Simulation summary

* manganese antimonide MnSb₂ [Pnnm]: PBEsol cell volume 120.4 Å³, number of atoms in the cell 6, volume per atom 20.07 Å³
* TiReS2Te2 [P3m1]: rVV10 cell volume (6 atoms) 138.8 Å³
* cadmium sulfide CdS [P4₂/mnm]: r2SCAN (remark: doubtful) cell volume (Z = 4) 213.9 Å³
* manganese aluminum silicide MnAlSi₆₂ [R3m]: r2SCAN cell volume (hexagonal axes) 3896 Å³, number of atoms in the cell 192
* Si2GeO6 [C2]: RPBE cell volume (Z = 2) 256.6 Å³, volume per atom 14.26 Å³
* hafnium titanium vanadium nitride Hf₂Ti₃VN₆ [P-3m1]: PBEsol cell volume 118.5 Å³, number of formula units Z 1
* intermetallic Cs₃Na₂Tl₄Sn₂ [Immm]: r2SCAN cell volume 1639 Å³, number of formula units Z 4
* iron lithium selenide Fe₃Li₃Se₄ [Cm]: PET-OMat-S (machine-learned potential) (remark: not the ground state) cell volume 395.0 Å³, number of atoms in the cell 20, volume per atom 19.75 Å³
* K2Cu9S6 [Cm]: r2SCAN cell volume (34 atoms) 594.0 Å³
* zirconium titanium nitride ZrTiN₂ [P-6m2]: PBEsol cell volume 42.28 Å³, number of formula units Z 1
* magnesium lead selenide Mg₂Pb₃Se₅ [I4/mmm]: PET-OMat-S (machine-learned potential) cell volume 537.6 Å³, number of atoms in the cell 20, volume per atom 26.88 Å³
* La3Pd4Pb4 [Immm]: r2SCAN cell volume 563.0 Å³, number of formula units Z 2
* Li2CS3 [C2/c]: PBE cell volume (24 atoms) 494.8 Å³
* intermetallic Nb₂PdPt [Cmmm]: r2SCAN cell volume (8 atoms) 129.0 Å³
* SnSiO₄ [P2₁/c]: rigid-ion Morse (force field) cell volume 120.8 Å³, number of formula units Z 2
* titanium molybdenum nitride Ti₂₁Mo₇N₃₀ [P-31m]: r2SCAN cell volume 566.7 Å³, number of atoms in the cell 58
* Hf₂AlN MAX phase: LDA cell volume 120.7 Å³, number of atoms in the cell 8
* rock-salt SrSe: PET-MAD-S 1.6+D3(BJ) (machine-learned potential) cell volume 242.1 Å³, number of formula units Z 4
* thallium calcium chloride TlCaCl₃ [Pm-3m]: HSE06 cell volume 155.6 Å³, number of formula units Z 1
* InGaPAs [Cm]: PET-OMat-S (machine-learned potential) cell volume 400.7 Å³, number of formula units Z 4
* V2MoS6 [P63/mmc]: r2SCAN+rVV10 cell volume 320.6 Å³, number of atoms in the cell 18
* MgV2O3 [P-3m1]: r2SCAN+rVV10 cell volume (Z = 1) 57.42 Å³
* MoB₂O₆ [Pmn2₁]: r2SCAN+U cell volume 220.9 Å³, number of formula units Z 2
* indium nitride InN [F-43m]: MACE-MPA-0 (machine-learned potential) cell volume (Z = 4) 129.7 Å³
* AgTlSe2 [I-4m2]: r2SCAN cell volume (8 atoms) 202.1 Å³
* sodium copper oxide NaCuO₂ [C2/m]: r2SCAN cell volume 91.76 Å³, number of formula units Z 2
* molybdenum chromium silicide MoCrSi₂ [P2₁]: PBEsol cell volume 104.4 Å³, number of formula units Z 2
* vanadium niobium tantalum silicide VNb₂TaSi₄ [Pmm2]: PBE cell volume 123.1 Å³, number of formula units Z 1
* TaNbCr4 [I-4m2]: HSE12s cell volume 160.5 Å³, number of atoms in the cell 12, volume per atom 13.38 Å³
* rubidium yttrium oxide RbYO₂ [P6₃/mmc]: r2SCAN+rVV10 cell volume (8 atoms) 134.6 Å³
* tetragonal TlS [I4/mcm]: r2SCAN+rVV10 cell volume 413.0 Å³, number of atoms in the cell 16
* magnesium cadmium telluride MgCdTe₂ [Cm]: PBE cell volume 562.7 Å³, number of formula units Z 4, volume per atom 35.17 Å³